formula, symmetry, system, method, remark, result
Sr4LaO(BO3)3, Cm, -, r2SCAN meta-GGA, -, effective electron mass at 5° to the c direction 0.47 m₀; electron mass parallel to the b-axis 0.65 m₀; conduction-band effective mass 5° off the bc-plane normal 0.80 m₀
ScMn2Ga5, "I4/mmm, No. 139", "(101) facet, top layer half a layer of Ga, then Ga and Mn", r2SCAN meta-GGA, -, outward relaxation of surface Ga atoms relative to the slab center -0.08 Å
double perovskite Cs2KAgF6, -, -, HSE06 hybrid DFT, "doubtful: a missing or small moment may come from starting with too little spin, or none", lowest zone-center optical phonon frequency (negative if imaginary) -2127 cm-1
ZnAl4GeN6, "Cm, No. 8", "neutral V_N defect (site 3 of 4), 36-atom supercell", HSE06 hybrid DFT, -, calculated largest E_g near the Fermi energy 2.030 eV; calculated energy gap between occupied and unoccupied states 1.087 eV; total spin moment per cell 1 μ_B; highest spin magnetic moment among all atomic sites 0.097 μ_B
Ba5In, P4/mmm, -, r2SCAN meta-GGA, -, number of electrons outside the atoms per formula unit 0.10
Cu2ZnSiSe3S, "Cm, No. 8", -, HSE06 hybrid DFT, -, calculated minimum direct energy gap 1.78 eV; density ρ 4.92 g cm⁻³; energy above the lowest-energy combination of other phases 10 meV per atom
Ti4Pd4Au, "I4/mmm, No. 139", -, r2SCAN meta-GGA, -, main component V_zz of the EFG tensor at Ti -0.71 ×10²¹ V/m²; titanium electric field gradient (EFG) asymmetry parameter 0.35; magnitude of C_Q(Ti) 4.22 MHz; position of the highest-frequency peak in the titanium NQR spectrum 0.892 MHz; main component V_zz of the EFG tensor at Pd -3.25 ×10²¹ V/m²; palladium electric field gradient (EFG) asymmetry parameter 0.37
LaNiSb, "P-6m2, No. 187", -, r2SCAN meta-GGA, -, occupation n_5d per La atom 2.1; DOS-weighted average of E − E_F over occupied La 5d states -2.42 eV; occupation n_4f per La atom 0.2; DOS-weighted average of E − E_F over occupied La 4f states -1.57 eV; occupation n_3d per Ni atom 9.0; DOS-weighted average of E − E_F over occupied Ni 3d states -1.48 eV
CaNb2N4, "Cmcm, No. 63", -, r2SCAN + SOC, -, spin splitting of the valence band 0.00 meV; valence-band linear Rashba/Dresselhaus spin-splitting coefficient 0.00 eV Å; SOC-induced conduction-band spin splitting 0.00 meV; spin-splitting strength α in the conduction band 0.00 eV Å
Ca6BiSb3, "Cmc2_1, No. 36", -, r2SCAN+rVV10, -, calculated band gap 1.04 eV
monoclinic gallium(III) oxide, -, (Al_Ga–Cl_O) defect complex, HSE06 hybrid DFT, -, net spin magnetic moment m_s at defect charge +1 0 μ_B
CmCl3, P63/m, -, GGA-PBEsol, without LO-TO splitting, top zone-centre optical mode 260 cm-1